Simulation summary

r2SCAN run on BaCu4P2 (R-3m, No. 166) finished: magnetization M = 0.00 μB per atom
B1WC run on AgFeI4 (I-4, No. 82) (remark: not the ground state) finished: magnetization M = 0.83 μB per atom
r²SCAN+U run on Sr3Fe2WO9 (C2/m, No. 12) finished: magnetization M = 0.00 μB per atom
r2SCAN run on Fe9Al2Si (P-3m1, No. 164) finished: magnetization M = 1.80 μB per atom
r²SCAN+U run on TlBiNiMnO6 (P-1, No. 2) finished: magnetization M = 0.50 μB per atom
rev-vdW-DF2 run on BiAsSe3 (Pnma, No. 62) finished: magnetization M = 0.00 μB per atom
r2SCAN run on VFeCo2 (R-3m) finished: magnetization M = 0.79 μB per atom
r²SCAN+rVV10 run on PtRh2Se5 (P-1, No. 2) finished: magnetization M = 0.00 μB per atom
r2SCAN run on Hf4NiIr3 (I4/mmm) finished: magnetization M = 0.04 μB per atom
PBEsol run on IrGaGe (P4mm) finished: magnetization M = 0.00 μB per atom
r2SCAN run on Fe4Pt2Pd2Ni (C2/m), (100) surface, 21.5 Å film finished: magnetization M = 1.65 μB per atom
PBEsol run on Ir2CrGaO8 (Immm, No. 71) finished: magnetization M = 0.10 μB per atom